Calculated properties

K0.5Ag0.5Ta0.5Nb0.5O3/Ba0.5Pb0.5TiO3 on KTaO3(001) | a dielectric-dependent hybrid+SOC | valence-band edge of the first layer above that of the second layer: -0.559 eV | computed band gap Eg of the first layer: 3.101 eV | computed band gap Eg of the second layer: 2.585 eV
β-Al0.5In0.5GaO3/β-Ga2O3 on β-Ga2O3(001) | a dielectric-dependent hybrid+SOC (remark: this method failed a lab check: barrier for holes) | valence-band edge of the first layer above that of the second layer: 0.166 eV
interface of SrSnO3 with LaScO3, (001) orientation, at the in-plane lattice constant of Sr0.5Pb0.5ZrO3 | a dielectric-dependent hybrid+SOC | valence-band edge of the first layer above that of the second layer: -0.565 eV | computed band gap Eg of the first layer: 3.970 eV | computed band gap Eg of the second layer: 6.066 eV
interface of Zn0.375Mg0.625Se0.375Te0.625 with In0.75Al0.125Ga0.125As0.75Sb0.25, (110) orientation, at the in-plane lattice constant of InAs | HSE06+SOC | valence-band edge of the first layer above that of the second layer: -0.904 eV | computed band gap Eg of the first layer: 2.378 eV | computed band gap Eg of the second layer: 0.348 eV